Computed values

Compound, Space group, System, Method, Result
tetragonal CaMn4Al8, #139, -, r2SCAN meta-GGA, formation energy -0.29 eV per atom
monoclinic Fe2Ni8Pd, #12, -, r2SCAN meta-GGA, mean Bader charge (Fe) 0.46 e; mean Bader charge (Ni) -0.07 e; mean Bader charge (Pd) -0.40 e
hexagonal TiMo2C3, #194, -, DFT (PBEsol), resistivity at 300 K of a square wire 8 nm wide 42.9 μΩ cm
film of MgTi2O5(001) on CdZnTe2(100) [zincblende (110)], -, -, r2SCAN+rVV10, work of separation 0.39 J/m²; shortest distance across 2.26 Å; interface dipole -1.39 eV
rhombohedral Rb4ZnSb2, #166, -, r2SCAN+rVV10, electron effective mass 0.26 electron masses
rhombohedral CdGaAsS, #160, -, DFT-LDA, lowest optical phonon at the zone centre (negative if imaginary) 50.28 cm⁻¹
cubic Li3BiO4, #217, with the lattice vectors of Li3NbO4, DFT (PBEsol), calculated smallest direct gap 1.586 eV
monoclinic Tl2AmP2S7, #12, -, r2SCAN+rVV10, mean Bader basin volume (Tl) 31.4 Å³; mean Bader basin volume (Am) 20.2 Å³; mean Bader basin volume (P) 9.8 Å³; mean Bader basin volume (S) 27.7 Å³